First-principles data

formula & symmetry & theory & selenium electric field gradient (Vzz) [×10²¹ V/m²] & EFG asymmetry parameter η at the Se site \\
\hline
AgAlSe2 & P-4m2, #115 & r2SCAN+rVV10 & -16.8 & 0.47 \\